Computed values

Formula  Space group  Functional  Formation energy per atom [eV atom⁻¹]
Rh4AgZn5  P4/m, No. 83  r2SCAN  -0.41
Ra2SiS4  P21/m, No. 11  r2SCANh  -1.87